First-principles data

Compound  Space group  Functional  Remark  Result
rhombohedral Na₃Li(SO₄)₂·6H₂O  R3c  optB86b-vdW  -  unit-cell volume (hexagonal axes) 1845 Å³; number of formula units Z 6
zinc-blende boron monoarsenide  -  DFT-PBEsol  -  unit-cell volume (Z = 4) 108.4 Å³
CsCl-type RuZr  -  DFT-PBEsol  -  unit cell volume 33.77 Å³; number of formula units Z 1
monoclinic Fr₂Rb₃IO₆  C2/m  DFT-r2SCAN  -  unit cell volume 510.2 Å³; number of formula units Z 2
hexagonal BaAu₂Si  P6₃/mmc  DFT-r2SCAN  -  cell volume (8 atoms) 197.6 Å³
rhombohedral K₃SbTe₄  R3c  PET-OMAD-S+D3(BJ) (machine-learned potential)  doubtful  unit cell volume (hexagonal axes) 1564 Å³; number of atoms in the cell 48
NbV2SiC4  P3m1  DFT-PBEsol  -  unit-cell volume (Z = 1) 92.70 Å³
monoclinic Sn₂SiSe₂S₂  Cm  DFT-HSE06  -  unit cell volume (Z = 2) 424.9 Å³
trigonal RhCo₂Ni  P3m1  SevenNet-0 (machine-learned potential)  -  cell volume 47.70 Å³; number of atoms in the cell 4
MgCu6Zn  P4/mmm  DFT-PBEsol  -  volume of the unit cell 98.58 Å³; number of atoms in the cell 8
Ta2C3  Cmcm  DFT-r2SCAN  -  cell volume (20 atoms) 203.7 Å³
Cd4AlPTe4  P21  r²SCAN+rVV10  -  unit cell volume (Z = 8) 2520 Å³